Calculated properties

Ga3InBP5 [R3m]
functional: HSE06 hybrid DFT
calculated direct band gap: 0.991 eV

GaScY2N4 [Cmmm], lattice parameters set to Y2ScInN4 values
functional: PBE0
calculated direct band gap: 2.346 eV